Calculated properties

r²SCAN+rVV10 run on CdCl2 (Ibam) finished: unit-cell volume = 319.9 Å³, number of formula units Z = 4
SOGGA11 run on Cs4RbAgO2Se (P4/mmm) finished: cell volume (9 atoms) = 414.8 Å³
r2SCAN meta-GGA run on tetragonal Ti2IrPtNi2Al2 (P-4m2, No. 115) finished: unit-cell volume (Z = 1) = 109.6 Å³
r²SCAN+rVV10 run on rhombohedral WBSe3 (R3m, No. 160) finished: unit cell volume (hexagonal axes) = 565.8 Å³, number of formula units Z = 6
WC run on cubic Y2CuGa (Fm-3m, No. 225) finished: unit-cell volume (16 atoms) = 340.9 Å³
PBE+D3(BJ) run on VMoSe2Te2 (P3m1) finished: conventional cell volume (Z = 1) = 130.5 Å³
r2SCAN meta-GGA run on wurtzite BeTe (P6_3mc, No. 186) finished: unit cell volume (Z = 2) = 90.60 Å³, volume per atom = 22.65 Å³
GGA-PBE run on PtNiSi3 (Pnma) finished: volume of the conventional unit cell = 292.2 Å³, number of formula units Z = 4
GGA-PBEsol run on tetragonal SnPbSeTe (P4/mmm, No. 123) finished: cell volume V (Z = 1) = 119.7 Å³, volume per atom = 29.91 Å³
r2SCAN meta-GGA run on orthorhombic Ba2CaMnN4 (Pbca, No. 61) finished: cell volume V = 1130 Å³, number of atoms in the cell = 64
SevenNet-l3i5 (machine-learned potential) run on ZnSnO3 (R32) finished: unit cell volume (hexagonal axes, 30 atoms) = 357.5 Å³
MACE-MPA-0 (machine-learned potential) run on L11 CuPt (R-3m) finished: volume of the unit cell (hexagonal axes) = 83.94 Å³, number of formula units Z = 3
r2SCAN meta-GGA run on rhombohedral LiGaH (R-3m, No. 166) (remark: doubtful) finished: unit cell volume (hexagonal axes) = 249.0 Å³, number of atoms in the cell = 18
r2SCAN meta-GGA run on tetragonal RbMgHF2 (P4/mmm, No. 123) finished: unit cell volume (Z = 1) = 67.60 Å³, volume per atom = 13.52 Å³
HISS run on rhombohedral Ga4AlAs3Sb2 (R3m, No. 160) finished: unit cell volume (hexagonal axes) = 743.2 Å³, number of atoms in the cell = 30
r2SCAN meta-GGA run on rhombohedral Cr4Se3S3 (R3, No. 146) finished: unit cell volume (hexagonal axes, 30 atoms) = 563.7 Å³
r²SCAN+U run on rhombohedral Ca2Mn3F10 (R-3m, No. 166) finished: unit cell volume (hexagonal axes) = 552.6 Å³, number of atoms in the cell = 45
HISS run on orthorhombic Co2NiRuAl4 (Pmm2, No. 25) (remark: doubtful) finished: unit cell volume (8 atoms) = 98.29 Å³
MACE-MPA-0 (machine-learned potential) run on Zn2YNbO6 (Cc) finished: cell volume V = 541.3 Å³, number of formula units Z = 4
GGA-PBEsol run on orthorhombic BaAg2As4 (Fddd, No. 70) finished: volume of the unit cell = 1329 Å³, number of formula units Z = 8
HSE12s run on NiCuAl4 (C2/m) finished: unit-cell volume (Z = 2) = 167.3 Å³
PET-OMAD-S (machine-learned potential) run on MgSO4 (Pmn21) finished: unit cell volume = 129.1 Å³, number of formula units Z = 2, volume per atom = 10.75 Å³
M06-SX run on monoclinic La2Ti2O7 (C2/m, No. 12) finished: unit cell volume (Z = 2) = 360.9 Å³
vdW-DF-cx run on 2H-MoTe2 (P63/mmc) finished: cell volume V (6 atoms) = 148.0 Å³
r²SCAN+rVV10 run on orthorhombic SrIn2Se4 (Cccm, No. 66) finished: unit-cell volume (Z = 4) = 812.6 Å³
r²SCANh run on hexagonal Sc3In finished: volume of the conventional unit cell (8 atoms) = 185.0 Å³, volume per atom = 23.12 Å³
MACE-MPA-0 (machine-learned potential) run on orthorhombic KCd2InTe2Se2 (Fmm2, No. 42) finished: unit cell volume = 1137 Å³, number of atoms in the cell = 32
PBE0 run on zinc-blende InAs (F-43m) finished: cell volume V = 227.1 Å³, number of formula units Z = 4
GGA-PBEsol run on tetragonal Y2AgAl7 (P-4m2, No. 115) finished: cell volume V = 193.3 Å³, number of atoms in the cell = 10
GGA-PBEsol run on tetragonal MgZr (P4/nmm, No. 129) finished: conventional cell volume (Z = 2) = 89.20 Å³
r2SCAN meta-GGA run on orthorhombic ZrIrFe (Imma, No. 74) finished: unit cell volume (12 atoms) = 190.9 Å³, volume per atom = 15.91 Å³
r2SCAN meta-GGA run on hexagonal Laves phase NbFe2 finished: volume of the conventional unit cell (12 atoms) = 164.6 Å³